Crystal; Symmetry; Functional; Result
YMnNi2Al2 intermetallic; P6/mmm; PBE; "unit cell volume (18 atoms) 281.9 Å³; volume per atom 15.66 Å³"
Ga2SeS; P3m1; HSE06+D3; "cell volume V 188.8 Å³; number of formula units Z 2; volume per atom 23.60 Å³"
Mg7In2 intermetallic; P-31m; WC; "cell volume 205.2 Å³; number of formula units Z 1"
rubidium potassium cadmium telluride (RbKCdTe2); I-4m2; PET-MAD-S 1.6+D3(BJ) (machine-learned potential); "volume of the conventional unit cell 378.9 Å³; number of atoms in the cell 10"